First-principles data

crystal & space group & system & method & remark & result \\
\hline
orthorhombic PbSe & Cmcm & - & r2SCAN+rVV10 & without LO-TO splitting & top optical phonon 144 cm-1 \\
monoclinic PbGe₂Si₅ & Cm & - & PET-MAD-S 1.6 (machine-learned potential) & - & lowest optical phonon at the zone centre (negative if imaginary) 56.16 cm⁻¹ \\
monoclinic NaHS₃ & P2₁ & - & r2SCAN & - & calculated least direct gap 2.09 eV \\
monoclinic SiC₄N₄H₁₀ & P2₁ & - & r2SCAN & without LO-TO splitting & top optical phonon 3258 cm-1 \\
monoclinic ordered Cs₀.₆Rb₀.₄Br & C2/m & - & r2SCAN + SOC & - & r2SCAN gap with the coupling 4.81 eV \\
rhombohedral MgV₂S₃ & R3̄c & - & r2SCAN & - & net moment 0.00 μB/atom \\
monoclinic Ce₂PrNd₃N₆ & C2/m & - & HSE06 & 4f moments left out & sizes of the largest moments within atomic spheres (Ce) 0.72 μB \\
hexagonal WB₄ & P6₃/mmc & - & r2SCAN & - & permittivity at 633 nm (ε1) 3.7; permittivity at 633 nm (ε2) 27 \\
monoclinic (H₃O)Br·H₂O & P2₁/c & - & r2SCAN+rVV10 & - & electron mass (along [101]) 0.38 m_e; electron mass (across that direction) 0.40 m_e \\
Bi2Sb4Se9 & P-1 & - & r2SCAN+D3(BJ) & - & energy of formation -0.33 eV/atom \\
tetragonal Nb₂PdAl & P4/mmm & - & r2SCAN & - & quadrupole coupling size (Pd) 103 MHz; highest NQR line (Pd) 30.8 MHz; field gradient Vzz (Al) -1.99 ×10²¹ V/m²; field gradient's asymmetry (Al) 0.00; quadrupole coupling size (Al) 7.05 MHz; highest NQR line (Al) 2.11 MHz \\
P-3m1 Ag2BaS2(0001) on R-3m KLuS2(10-14) & - & - & r2SCAN+rVV10 with HSE06 band edges & - & valence offset (film less substrate) 0.383 eV; conduction offset (film less substrate) -0.913 eV \\
orthorhombic Sr₂AuIn₂ & Amm2 & - & r2SCAN & - & states at the Fermi level 0.45 per eV per atom \\
Mg8Ir2Ga & C2/m & - & r2SCAN & - & field gradient Vzz (Ga) 7.90 ×10²¹ V/m²; field gradient's asymmetry (Ga) 0.74; quadrupole coupling size (Ga) 32.7 MHz; highest NQR line (Ga) 17.8 MHz \\
tetragonal CaWO₄ & I4₁/a & (101) face, 14.2-Å-thick slab & HSE06 & - & surface electron affinity 1.49 eV \\
triclinic C₂₀H₁₈N₄O₄ & P1̄ & - & r2SCAN+rVV10 & - & mean Bader basin volume (C) 9.0 Å³; mean Bader basin volume (H) 6.0 Å³; mean Bader basin volume (O) 16.2 Å³; mean Bader basin volume (N) 13.6 Å³ \\